{"formula": "YAl5As5Se", "sg": "P1", "xc": "PET-OMat-S (machine-learned potential)", "unit-cell volume (Z = 1) [Å³]": 239.0}
{"formula": "zinc-blende HfC", "sg": "F-43m, #216", "xc": "DFT-PBEsol", "unit-cell volume (8 atoms) [Å³]": 124.7}
{"formula": "MgY2 intermetallic", "sg": "P4/mmm, #123", "xc": "MS-B86bl", "unit-cell volume (6 atoms) [Å³]": 180.7, "volume per atom [Å³]": 30.11}
{"formula": "CeN", "sg": "Fm-3m", "xc": "MS2", "unit-cell volume (Z = 4) [Å³]": 128.1, "volume per atom [Å³]": 16.01}
{"formula": "W2GeSi3", "sg": "Cm, #8", "xc": "DFT-PBEsol", "unit-cell volume [Å³]": 165.1, "number of atoms in the cell": 12, "volume per atom [Å³]": 13.76}
{"formula": "Zn3Sb2O3F6", "sg": "I-43m", "xc": "hybrid DFT (HSE06)", "unit-cell volume (56 atoms) [Å³]": 1149, "volume per atom [Å³]": 20.52}
{"formula": "ZrW4N5", "sg": "I4/m", "xc": "DFT (r2SCAN)", "unit-cell volume (Z = 2) [Å³]": 215.7}
{"formula": "YbMgH4", "sg": "Cmc21", "xc": "DFT (r2SCAN)", "unit-cell volume (Z = 4) [Å³]": 255.1}
{"formula": "CsTlGa2S4", "sg": "C2/c", "xc": "DFT (r2SCAN)", "unit-cell volume [Å³]": 1766, "number of formula units Z": 8, "volume per atom [Å³]": 27.60}
{"formula": "NbVNi4", "sg": "Cmmm", "xc": "DFT (r2SCAN)", "unit-cell volume [Å³]": 145.9, "number of atoms in the cell": 12}
{"formula": "SnGeSe2", "sg": "P21/m, #11", "xc": "rVV10", "unit-cell volume [Å³]": 432.4, "number of formula units Z": 4}
{"formula": "HfOHI", "sg": "R-3m, #166", "xc": "rVV10", "unit-cell volume (hexagonal axes) [Å³]": 388.6, "number of atoms in the cell": 24, "volume per atom [Å³]": 16.19}
{"formula": "Rb2CaZn2SeS3", "sg": "Cm, #8", "xc": "SevenNet-0 (machine-learned potential)", "unit-cell volume [Å³]": 480.2, "number of atoms in the cell": 18}
{"formula": "Sn", "sg": "P63/mmc", "xc": "DFT-PBEsol", "unit-cell volume (8 atoms) [Å³]": 278.8, "volume per atom [Å³]": 34.85}
{"formula": "LiAuSn intermetallic", "sg": "P63/mmc, #194", "xc": "MACE-MPA-0 (machine-learned potential)", "unit-cell volume [Å³]": 117.8, "number of atoms in the cell": 6}
{"formula": "CaAlH5", "sg": "C2/c", "xc": "DFT (r2SCAN)", "unit-cell volume [Å³]": 282.0, "number of atoms in the cell": 28, "volume per atom [Å³]": 10.07}
{"formula": "Ba2GeO4", "sg": "Pnma, #62", "xc": "DFT (r2SCAN)", "unit-cell volume [Å³]": 474.6, "number of atoms in the cell": 28}
{"formula": "Nb4C3S2", "sg": "P-3m1", "xc": "vdW-DF3-opt2", "unit-cell volume (9 atoms) [Å³]": 121.7, "volume per atom [Å³]": 13.52}
{"formula": "Ru2Rh intermetallic", "sg": "R32, #155", "xc": "PET-OMat-S (machine-learned potential)", "unit-cell volume (hexagonal axes, Z = 6) [Å³]": 249.1, "volume per atom [Å³]": 13.84}
{"formula": "In2Ga5N6Sb", "sg": "R3m, #160", "xc": "DFT-PBEsol", "unit-cell volume (hexagonal axes) [Å³]": 608.7, "number of formula units Z": 3}
{"formula": "MgSbS2I", "sg": "C2/m, #12", "xc": "DFT (r2SCAN)", "unit-cell volume [Å³]": 514.5, "number of atoms in the cell": 20}
{"formula": "potassium americium fluoride (K2AmF6)", "sg": "Immm, #71", "xc": "DFT (r2SCAN)", "unit-cell volume [Å³]": 301.1, "number of formula units Z": 2}
{"formula": "ZnWO4", "sg": "P2/c", "xc": "DFT (r2SCAN)", "unit-cell volume [Å³]": 131.5, "number of formula units Z": 2}
{"formula": "Hf5In4Al intermetallic", "sg": "P4/mmm, #123", "xc": "r2SCAN+SOC", "unit-cell volume [Å³]": 207.4, "number of formula units Z": 1, "volume per atom [Å³]": 20.74}
{"formula": "HfRh intermetallic", "sg": "Pnma, #62", "xc": "DFT (r2SCAN)", "unit-cell volume (Z = 4) [Å³]": 141.1, "volume per atom [Å³]": 17.64}
{"formula": "alpha-Zr", "xc": "PET-OMAD-S (machine-learned potential)", "unit-cell volume [Å³]": 44.92, "number of atoms in the cell": 2}
{"formula": "kesterite Ag2ZnSnTe4", "xc": "SevenNet-l3i5 (machine-learned potential)", "unit-cell volume [Å³]": 529.8, "number of atoms in the cell": 16}
{"formula": "sodium beryllium arsenide (NaBe4As3)", "sg": "P4/mmm, #123", "xc": "DFT-PBEsol", "unit-cell volume [Å³]": 128.8, "number of formula units Z": 1}
{"formula": "CsAsO2", "sg": "Pc", "xc": "r2SCAN+rVV10", "unit-cell volume (8 atoms) [Å³]": 175.4}
{"formula": "Hg3ZnSTe3", "sg": "Amm2, #38", "xc": "PBEsol+U", "unit-cell volume [Å³]": 484.1, "number of atoms in the cell": 16}
{"formula": "MoHg7As7P6", "sg": "R3", "xc": "r2SCAN+rVV10", "unit-cell volume (hexagonal axes, Z = 3) [Å³]": 1507, "volume per atom [Å³]": 23.92}
{"formula": "silver aluminum gallium oxide (Ag2AlGaO4)", "sg": "R-3m, #166", "xc": "MACE-MPA-0+D3(BJ) (machine-learned potential)", "unit-cell volume (hexagonal axes) [Å³]": 281.2, "number of atoms in the cell": 24, "volume per atom [Å³]": 11.72}